MACE-MPA-0 (machine-learned potential) gives ZrCo₅NiGe₆ in Cmm2 ((010) plane strained biaxially by +2%, remaining dimensions unchanged) an energy relative to the unstrained cell of 13.44 meV/atom and a mean in-plane stress, positive in tension of 7.530 GPa. DFT-r2SCAN predicts that a self-trapped electron in Sr3B2S6 in C2/c has a trapping energy of 0.20 eV, a level below conduction band of 0.98 eV, a distortion energy of 0.78 eV and a hopping barrier of 0.07 eV.